Calculated properties

Crystal, Symmetry, System, Functional, Result
NiSbF, Pmmn, 121Sb Mössbauer spectroscopy, r²SCAN, Sb Mössbauer isomer shift with respect to InSb -0.29 mm/s; e²qQ for Sb 12.18 mm/s; main component Vzz of the EFG tensor at Sb -27.8 ×10²¹ V/m²; Sb quadrupolar asymmetry parameter ηQ 0.97
PtSrSbO₆, P312, 121Sb Mössbauer spectroscopy, r²SCAN, Sb Mössbauer isomer shift with respect to InSb 6.81 mm/s; e²qQ for Sb -2.90 mm/s; main component Vzz of the EFG tensor at Sb 6.61 ×10²¹ V/m²; Sb quadrupolar asymmetry parameter ηQ 0.00
Pr₃SbO₇, Cmcm, 121Sb Mössbauer spectroscopy, r²SCAN, Sb Mössbauer isomer shift with respect to InSb 7.98 mm/s; e²qQ for Sb -5.24 mm/s; main component Vzz of the EFG tensor at Sb 11.9 ×10²¹ V/m²; Sb quadrupolar asymmetry parameter ηQ 0.09
hafnium bismuth antimonide (Hf₂BiSb), P4mm, 121Sb Mössbauer spectroscopy, r²SCAN, Sb Mössbauer isomer shift with respect to InSb 0.27 mm/s; e²qQ for Sb -2.64 mm/s; main component Vzz of the EFG tensor at Sb 6.01 ×10²¹ V/m²; Sb quadrupolar asymmetry parameter ηQ 0.00
Mg₂K₂SbAs, P4mm, 121Sb Mössbauer spectroscopy, r²SCAN+rVV10, Sb Mössbauer isomer shift with respect to InSb 1.35 mm/s; e²qQ for Sb -2.41 mm/s; main component Vzz of the EFG tensor at Sb 5.51 ×10²¹ V/m²; Sb quadrupolar asymmetry parameter ηQ 0.00
SbTeCl, P6₃mc, 121Sb Mössbauer spectroscopy, r²SCAN+rVV10, Sb Mössbauer isomer shift with respect to InSb -7.63 mm/s; e²qQ for Sb 0.94 mm/s; main component Vzz of the EFG tensor at Sb -2.13 ×10²¹ V/m²; Sb quadrupolar asymmetry parameter ηQ 0.00
barium copper antimonide (BaCu₂Sb₂), I4/mmm, 121Sb Mössbauer spectroscopy, r²SCAN, Sb Mössbauer isomer shift with respect to InSb 0.48 mm/s; e²qQ for Sb -11.88 mm/s; main component Vzz of the EFG tensor at Sb 27.1 ×10²¹ V/m²; Sb quadrupolar asymmetry parameter ηQ 0.00
Rh2BiSb, P21/c, 121Sb Mössbauer spectrum, r²SCAN, Sb Mössbauer isomer shift with respect to InSb 1.28 mm/s; e²qQ for Sb -3.52 mm/s; main component Vzz of the EFG tensor at Sb 8.04 ×10²¹ V/m²; Sb quadrupolar asymmetry parameter ηQ 0.66
Pd2AuSb, Fm-3m, 121Sb Mössbauer spectrum, r²SCAN, Sb Mössbauer isomer shift with respect to InSb -0.95 mm/s; e²qQ for Sb 0.00 mm/s
La₇SbS₅, Cmcm, 121Sb Mössbauer spectroscopy, r²SCAN+rVV10, Sb Mössbauer isomer shift with respect to InSb 1.26 mm/s; e²qQ for Sb 4.59 mm/s; main component Vzz of the EFG tensor at Sb -10.5 ×10²¹ V/m²; Sb quadrupolar asymmetry parameter ηQ 0.44
Al2SbSe4, P4/nnc, 121Sb Mössbauer spectrum, r²SCAN+rVV10, Sb Mössbauer isomer shift with respect to InSb -6.46 mm/s; e²qQ for Sb 15.57 mm/s; main component Vzz of the EFG tensor at Sb -35.5 ×10²¹ V/m²; Sb quadrupolar asymmetry parameter ηQ 0.00
gold antimonide (Au₅Sb), P4/mmm, 121Sb Mössbauer spectroscopy, r²SCAN, Sb Mössbauer isomer shift with respect to InSb -3.93 mm/s; e²qQ for Sb 3.25 mm/s; main component Vzz of the EFG tensor at Sb -7.41 ×10²¹ V/m²; Sb quadrupolar asymmetry parameter ηQ 0.00